Calculated properties

tetragonal MgCs$_{2}$Cl$_{4}$ [No. 139] was studied in BEEF-vdW, where its conventional cell volume (Z = 2) equals 464.9 Å³. Within SevenNet-l3i5+D3(BJ) (machine-learned potential), rhombohedral AuLiH$_{2}$ [No. 166] is found to have a conventional cell volume (hexagonal axes) of 128.3 Å³ and a number of formula units Z of 3. YSn [Cmcm] was studied in mBEEF, where its conventional cell volume (8 atoms) equals 218.6 Å³ and its volume per atom equals 27.32 Å³. orthorhombic TaLuO$_{4}$ [No. 18] was studied in r²SCANh, where its conventional cell volume (12 atoms) equals 149.5 Å³. trigonal In$_{6}$Te$_{2}$Se$_{3}$S [No. 156] was studied in r²SCAN+D3(BJ), where its conventional cell volume (Z = 1) equals 371.8 Å³ and its volume per atom equals 30.98 Å³. Within SevenNet-l3i5 (machine-learned potential), rhombohedral Zn$_{4}$Mg$_{3}$Te$_{7}$ [No. 160] is found to have a conventional cell volume (hexagonal axes) of 1330 Å³ and a number of formula units Z of 3. hcp Ru was studied in PET-OMAD-S (machine-learned potential), where its conventional cell volume (2 atoms) equals 26.62 Å³. monoclinic V$_{2}$MgO$_{6}$ [No. 12] was studied in PBE0, where its conventional cell volume (18 atoms) equals 238.0 Å³ and its volume per atom equals 13.22 Å³. Within PBE, trigonal Y$_{3}$CaH$_{6}$ [No. 164] is found to have a conventional cell volume (20 atoms) of 289.6 Å³. LaPtNiSi [R3m] was studied in r2SCAN, where its conventional cell volume (hexagonal axes) equals 227.7 Å³ and its number of formula units Z equals 3. Within SevenNet-0 (machine-learned potential), ZnAl2SeS3 [Cm] is found to have a conventional cell volume of 309.6 Å³ and a number of formula units Z of 2. Within PET-OMat-S (machine-learned potential), tetragonal Pb$_{2}$TeS [No. 123] is found to have a conventional cell volume of 126.2 Å³ and a number of formula units Z of 1. orthorhombic GaNi$_{4}$Ti [No. 65] was studied in HSE06, where its conventional cell volume (12 atoms) equals 148.8 Å³. monoclinic RuNb$_{4}$ [No. 12] was studied in r2SCAN, where its conventional cell volume equals 170.1 Å³ and its number of atoms in the cell equals 10. Within PBEsol, orthorhombic K3RbPd2H4 [Amm2] is found to have a conventional cell volume of 416.9 Å³ and a number of formula units Z of 2. triclinic ordered Ga$_{0.5}$Al$_{1.5}$O$_{3}$ [No. 2] was studied in r2SCAN, where its conventional cell volume (20 atoms) equals 175.6 Å³.